Simulation summary

Task: estimate the r2SCAN+rVV10 result for BiMo2O7(O3) (P21/m).
Answer: density 5.10 g/cc, E<sub>compound</sub> − E<sub>competing</sub> phases 133 meV/atom and cohesive energy (E<sub>coh</sub>) 4.79 eV per atom

Q: What does DFT-r2SCAN give for LaAu<sub>2</sub>Si (Cmcm, No. 63)?
A: The shortest Au–Si distance is 2.63 Å and the shortest La–Si distance is 3.11 Å.

Q: What does DFT-r2SCAN give for Cu4HoIn (F-43m)?
A: The interband imaginary permittivity ε″ at 3 eV is 13 and the interband imaginary permittivity ε″ at 5 eV is 7.6.

Q: What does DFT-r2SCAN give for Bi2PtIrO8 (P2/m)?
A: The D(E<sub>F</sub>) is 0.17 per eV per atom.

Q: What does DFT-r2SCAN give for ZnSb2O6 (P42/mnm)?
A: The m*<sub>DOS</sub> (electrons) is 0.25 m₀, the CB effective density of states at room temperature is 3.2e+18 cm^-3, the spacing of the two lowest CBs is 2.35 eV, the effective mass of holes is 1.6 m₀, the hole DOS effective mass is 7.3 m₀ and the N<sub>V</sub> (300 K) is 4.9e+20 cm^-3.

Q: What does PBEsol + spin-orbit coupling give for Ti<sub>3</sub>Mn<sub>2</sub>Pt (P4/mmm, No. 123)?
A: The relative increase in electrical resistivity with temperature at room temperature is 0.38 % per K, the electrical resistivity at 77 K is 3.0 μΩ-cm, the ρ<sub>wire</sub> (8 nm, 300 K, best of three axes) is 36 μΩ-cm, the electronic mean free path λ at room temperature weighted by contribution to the current is 11 nm, the τ<sub>Drude</sub> (300 K) is 21 fs and the Wiedemann–Franz electronic thermal conductivity at room temperature is 32 W/m-K.

Task: estimate the r2SCAN + spin-orbit coupling result for conduction electrons in X2-Y<sub>2</sub>SiO<sub>5</sub> (C2/c, No. 15).
Answer: Seebeck coefficient at 900 K and a carrier concentration of 1e+18 cm⁻³ -581 uV/K, Seebeck coefficient at 900 K and a carrier concentration of 1e+19 cm⁻³ -384 uV/K, Seebeck coefficient at 900 K and a carrier concentration of 1e+20 cm⁻³ -197 uV/K and Seebeck coefficient at 900 K and a carrier concentration of 1e+21 cm⁻³ -69 uV/K

Q: What does r2SCAN+U+rVV10 give for CsTl<sub>2</sub>CrCl<sub>6</sub> (P2<sub>1</sub>/c, No. 14)?
A: The electric field gradient V<sub>zz</sub> at Cs is -8.14 ×10²¹ V/m², the EFG asymmetry (Cs) is 0.93, the unsigned quadrupole coupling constant (QCC) of Cs is 0.675 MHz, the max. NQR freq. (Cs) is 0.131 MHz, the electric field gradient V<sub>zz</sub> at Tl is -3.58 ×10²¹ V/m² and the EFG asymmetry (Tl) is 0.99.